First-principles data

Compound  Space group  Case  Theory  Result  experimental value
In2UTe3  C2/m  -  r2SCAN+rVV10  ΔE_hull 94 meV/atom; cohesive energy (E_coh) 3.72 eV atom⁻¹; DOS(EF) 0.43 per eV per atom; bare electronic specific heat coefficient γ 6.06 mJ/(mol K²); ρ_calc 6.93 g/cm³; heat of formation with spin-orbit effects included -0.581 eV atom⁻¹  -
FeCuGa2  P4/mmm, no. 123  uniaxial strain ε = -1.2% along [001]  PBEsol+DMFT  electronic specific heat coefficient 24.752 mJ/(mol K²)  -
TaMoFe4  P-3m1, no. 164  (10-10) slab, 4.0 Å thick film  PBEsol+DMFT  electronic specific heat coefficient 74.94 mJ/(mol K²)  -
YPd4Cu2Si  R-3m, no. 166  -  PBEsol+DMFT  electronic specific heat coefficient 8.512 mJ/(mol K²)  -
C2H5CdN3O5S  P-1, no. 2  -  r2SCAN+rVV10  lattice vibrational entropy at 50 K 31 J/(mol K); lattice vibrational entropy at 100 K 83 J/(mol K); lattice vibrational entropy at 200 K 173 J/(mol K); lattice vibrational entropy at 298 K 245 J/(mol K); lattice vibrational entropy at 600 K 422 J/(mol K); lattice vibrational entropy at 1000 K 588 J/(mol K)  -
NiAl8  I4/mmm, no. 139  -  r2SCAN meta-GGA  ΔE_hull 84 meV/atom; cohesive energy (E_coh) 3.81 eV atom⁻¹; DOS(EF) 0.41 per eV per atom; bare electronic specific heat coefficient γ 8.73 mJ/(mol K²); ρ_calc 3.37 g/cm³  -
Ir2RhAl4  P2/m, no. 10  -  PBEsol+DMFT  electronic specific heat coefficient 7.322 mJ/(mol K²)  -
Ta2Se3  P21/m, no. 11  -  r2SCAN meta-GGA  ΔE_hull 19 meV/atom; cohesive energy (E_coh) 5.55 eV atom⁻¹; DOS(EF) 0.38 per eV per atom; bare electronic specific heat coefficient γ 4.50 mJ/(mol K²); ρ_calc 9.77 g/cm³; heat of formation with spin-orbit effects included -0.851 eV atom⁻¹  density = 10.04 g/cm³ (Mo2S3 type, X-ray density, X-ray diffraction)
InGaAl3As5  Imm2, no. 44  -  GGA-PBEsol  minimum optical phonon frequency ω_min at the Γ point (imaginary modes negative) 51.35 1/cm; linear CTE α_avg (300 K) 3.802 ppm/°C; mean Gruneisen parameter ⟨γ⟩ (300 K) 0.492; Cp at 300 K 227.1 J/(mol K); entropy at 298.15 K 318.4 J/(mol K)  -
Ti5Si  P-62m, no. 189  under 5 GPa  PBEsol+DMFT  electronic specific heat coefficient 17.016 mJ/(mol K²)  -
Y2GaAl  P21/m, no. 11  -  r2SCAN meta-GGA  ΔE_hull 4 meV/atom; cohesive energy (E_coh) 4.29 eV atom⁻¹; DOS(EF) 0.58 per eV per atom; bare electronic specific heat coefficient γ 5.48 mJ/(mol K²); ρ_calc 4.62 g/cm³  -
Sc2Pt4GaSi  Amm2, no. 38  -  r2SCAN meta-GGA  ΔE_hull 6 meV/atom; cohesive energy (E_coh) 5.95 eV atom⁻¹; DOS(EF) 0.26 per eV per atom; bare electronic specific heat coefficient γ 4.96 mJ/(mol K²); ρ_calc 12.43 g/cm³; heat of formation with spin-orbit effects included -1.134 eV atom⁻¹  -
YPt4Au  F-43m  -  r2SCAN meta-GGA  ΔE_hull 0.0 meV/atom; cohesive energy (E_coh) 5.82 eV atom⁻¹; DOS(EF) 0.47 per eV per atom; bare electronic specific heat coefficient γ 6.60 mJ/(mol K²); ρ_calc 16.67 g/cm³; heat of formation with spin-orbit effects included -0.753 eV atom⁻¹  -
BaCu4O4  P4/nbm  -  r2SCAN, harmonic, at constant volume  constant-volume heat capacity at 298 K (r2SCAN, harmonic approximation) 188.1 J/(mol K)  -
Ag4Zn  I4/m, no. 87  -  PBEsol, quasi-harmonic to first order, at constant pressure, with the electrons' part, if any  Cp at 300 K (PBEsol) 128.0 J/(mol K)  -
MgSiCo2  Fm-3m, no. 225  -  PBEsol+DMFT  electronic specific heat coefficient 4.544 mJ/(mol K²)  -
AgZnF6  R-3, no. 148  -  r2SCAN meta-GGA  lattice vibrational entropy at 50 K 16.8 J/(mol K); lattice vibrational entropy at 100 K 59.2 J/(mol K); lattice vibrational entropy at 200 K 142.4 J/(mol K); lattice vibrational entropy at 298 K 206.4 J/(mol K); lattice vibrational entropy at 600 K 334.4 J/(mol K); lattice vibrational entropy at 1000 K 433.6 J/(mol K)  -
Mo5Rh6Pd  Immm, no. 71  -  r2SCAN meta-GGA  ΔE_hull 48 meV/atom; cohesive energy (E_coh) 5.56 eV atom⁻¹; DOS(EF) 0.60 per eV per atom; bare electronic specific heat coefficient γ 16.9 mJ/(mol K²); ρ_calc 11.53 g/cm³  -
LaNi2GaP  P4/nmm, no. 129  -  r2SCAN meta-GGA  ΔE_hull 41 meV/atom; cohesive energy (E_coh) 4.78 eV atom⁻¹; DOS(EF) 0.57 per eV per atom; bare electronic specific heat coefficient γ 6.70 mJ/(mol K²); ρ_calc 7.35 g/cm³  -
W2RuCo3  R-3m  -  PBEsol+DMFT  electronic specific heat coefficient 32.820 mJ/(mol K²)  -
C6H9N3S3  P63/m  -  r2SCAN+rVV10  lattice vibrational entropy at 50 K 29 J/(mol K); lattice vibrational entropy at 100 K 86 J/(mol K); lattice vibrational entropy at 200 K 183 J/(mol K); lattice vibrational entropy at 298 K 260 J/(mol K); lattice vibrational entropy at 600 K 456 J/(mol K); lattice vibrational entropy at 1000 K 649 J/(mol K)  -
Na2HfF6  P-62m, no. 189  -  r2SCAN, harmonic, at constant volume  constant-volume heat capacity at 298 K (r2SCAN, harmonic approximation) 190.8 J/(mol K)  -
DyFe4Ge2  P42/mnm  -  r2SCAN meta-GGA  ΔE_hull 67 meV/atom; DOS(EF) 0.50 per eV per atom; bare electronic specific heat coefficient γ 8.26 mJ/(mol K²); ρ_calc 8.33 g/cm³; net magnetisation without the 4f contribution 9.86 μB per formula unit  -
Mg6ZnGa2  Immm, no. 71  -  r2SCAN meta-GGA  ΔE_hull 87 meV/atom; cohesive energy (E_coh) 1.99 eV atom⁻¹; DOS(EF) 0.44 per eV per atom; bare electronic specific heat coefficient γ 9.36 mJ/(mol K²); ρ_calc 2.91 g/cm³  -